monoclinic C$_{11}$H$_4$O$_3$S$_2$ [#4] was studied in r²SCAN+rVV10, where its unit cell volume (Z = 2) equals 464.8 Å³ and its volume per atom equals 11.62 Å³.

orthorhombic Fe$_5$Ir [#65] was studied in DFT (r2SCAN), where its unit cell volume (Z = 2) equals 148.2 Å³ and its volume per atom equals 12.35 Å³.

Within hybrid DFT (HSE06), KCu2TaSe4 [Ama2] is found to have a unit cell volume of 871.7 Å³ and a number of formula units Z of 4.

Lu4SnC2Bi [P-6m2] was studied in DFT (r2SCAN), where its unit cell volume equals 165.6 Å³ and its number of atoms in the cell equals 8.

Within optB88-vdW, tetragonal CaMgSn$_2$ [#123] is found to have a unit cell volume of 104.0 Å³ and a number of atoms in the cell of 4.

Within DFT-PBEsol, trigonal Co$_3$AgCuIn [#156] is found to have a unit cell volume (Z = 1) of 78.42 Å³ and a volume per atom of 13.07 Å³.

Within DFT-PBE, α-WO$_3$ [#129] is found to have a unit cell volume of 114.7 Å³ and a number of formula units Z of 2.

rock-salt LaP [#225] was studied in DFT (r2SCAN), where its unit cell volume (8 atoms) equals 223.9 Å³ and its volume per atom equals 27.99 Å³.